First-principles data

| formula | space group | theory | refractive index at 589 nm (along b) | refractive index at 589 nm (at 25° from c) | refractive index at 589 nm (at 29° from a) |
|---|---|---|---|---|---|
| MgGeS$_{3}$ | P2$_{1}$/c | r2SCAN+rVV10 shifted to the HSE06 gap | 2.23 | 2.24 | 2.27 |